Simulation summary

Crystal	Symmetry	System	Functional	Result	measured
rock-salt TiC	Fm-3m	-	r²SCAN	temperature coefficient of resistance (TCR) at 300 K 0.56 % per K; resistivity ρ at T = 77 K 0.40 μΩ·cm; resistivity of a 8 nm nanowire along the most favorable of the three axes at 300 K 32 μΩ·cm; current-weighted MFP at 300 K 23 nm; Drude scattering time τ at 300 K 29 fs; electronic part of the thermal conductivity at 300 K derived from the electrical resistivity via the W–F law 63 W m-1 K-1	-
NiGeS	P2_13	-	HSE06	theoretical band-gap energy 0.25 eV	-
1T-MnSe2	-	under biaxial strain of +0.75% in the (0001) plane	r²SCAN+rVV10	density of electronic states g(E) within roughly 0.2 eV on either side of the Fermi level 0.271 states/eV per atom; avg. Fermi velocity v_F 4.548 10⁵ m/s; near-E_F spin polarization 78.83 %; largest atomic spin magnetic moment 3.462 μ_B; E_strain 0.785 meV per atom; average in-plane stress (σ_xx + σ_yy)/2 (tensile > 0) 0.788 GPa	unstrained MnSe2 (cubic, Pa-3): ordered moment = 5 μB (for Mn, 4.2 K)
AlPt4Si	P4/mmm	-	r²SCAN	plasma energy ħω_p 6.34 eV; √⟨v_F²⟩ 13.3 ×10⁵ m/s; ρλ 16.8 ×10⁻¹⁶ Ω m²; minimum plasma energy ħω_p 6.32 eV; highest plasma frequency ω_p in any direction 6.35 eV; best-axis ρλ 16.8 ×10⁻¹⁶ Ω m²	-